Simulation summary

At the DFT (r2SCAN) level, GaTm3O6 (space group #36) shows an average volume per atom of 12.5 Å³/atom.
According to r²SCAN+SOC, electrons in RuBiTe (space group #14) (remark: The undoped crystal's own electrons and holes change the coefficient by 10 μV/K or more up to 10¹⁹ per cm³ at 600 K and up to 10²⁰ at 900 K, and the second set's often at heavier doping and lower temperature too. Those values hang on the gap, and on giving electrons and holes the same relaxation time. r2SCAN usually makes a gap too narrow. HSE06 gives these bands a gap of 0.76 eV) has a largest ratio of power factor to scattering time at room temperature with a thermopower of at least 100 μV/K in magnitude of 10 ×10¹⁰ W/(m K² s).
According to HSE06+SOC, electrons in olivine YNaGeO4 has a S (600 K, doping 1e+18 cm⁻³) of -481 μV/K, a S (600 K, doping 1e+19 cm⁻³) of -286 μV/K and a S (600 K, doping 1e+20 cm⁻³) of -116 μV/K.
At the hybrid DFT (HSE06) level, In5N2PAs2 (space group R3m) (remark: doubtful: it includes the strain energy of another functional's geometry) shows an E_form of 0.05 eV per atom.